crystal, symmetry, case, experimental value, method, result
tetragonal LaMgSn, P4/nmm, -, -, r2SCAN, unit cell dimension a 4.654 Å; cell parameter along the c axis 7.892 Å; density ρ 5.478 g/cm^3; nearest-neighbor distance averaged over all atoms 3.099 Å; minimum interatomic distance 2.984 Å
monoclinic O3Y2, -, "(100) face, O termination above Y, from the bulk band edges", -, HSE06, surface ionization potential (IP) 6.24 eV
tetragonal BaBi2Zr2, I4/mmm, -, -, r2SCAN+rVV10, plasma energy ħω_p 1.94 eV; Fermi velocity vF (rms) 2.87 ×10⁵ m/s; ρ0λ product 40.6 ×10⁻¹⁶ Ω m²; minimum plasma frequency 1.52 eV; ħω_p (max) 2.12 eV; ρλ along the most favorable axis 34.3 ×10⁻¹⁶ Ω m²
orthorhombic BeCdS2, Pna21, -, -, r2SCAN, spontaneous polarization 64.5 μC/cm²; ferroelectric switching barrier (upper bound) 194 meV atom⁻¹; upper bound to the double-well depth of the polar distortion 194 meV atom⁻¹; intrinsic coercive field Ec (upper bound) 37.5 MV/cm; energy difference ΔE (non-polar reference minus polar structure) 194 meV atom⁻¹
triclinic O9YZr4, P1, -, -, r2SCAN, B0 191 GPa
monoclinic Al3N3V4Zr2, C2/c, -, -, r2SCAN, principal EFG component Vzz at the Zr site 0.46 ×10²¹ V/m²; ηQ(Zr) 0.32; abs(CQ) for Zr 1.98 MHz; highest NQR transition frequency for Zr 0.581 MHz
tetragonal Ir2PtRh, P4mm, -, -, r2SCAN, "L* 91; CIELAB a* (+ red, − green) 0.00; b* (CIELAB color) 2; chroma (C*ab) 2"
orthorhombic O4SbTa, Cmc21, -, "O4SbTa (stibiotantalite, Pna21): density 7.46 g/cm³", r2SCAN, energy above the hull (EAH) 57 meV atom⁻¹; atomization energy per atom 6.01 eV per atom; density ρ 7.34 g/cm^3; spin-orbit-corrected formation energy per atom -2.356 eV per atom